Computed values

[r2SCAN+rVV10] tetragonal Ga₃PtTh [I4mm, No. 107]: bulk modulus K = 124 GPa
[r2SCAN+rVV10] orthorhombic LiRbBr₂ [Cmcm, No. 63]: bulk modulus K = 18 GPa
[r2SCAN+rVV10] NaY6Bi2MgTe6 [P3m1]: bulk modulus K = 48 GPa
[r2SCAN+U] monoclinic Mn₂BiSrO₆ [Cm, No. 8]: bulk modulus K = 142 GPa